Computed values

crystal; symmetry; theory; remark; energy relative to the composition-weighted average of Y5Si2O12 and La5Si2O12 in their C2/m forms [meV/atom]
La3Y2Si2O12; C2/m; DFT-r2SCAN; doubtful: the cell and its end members may not have kept one structure; 0.501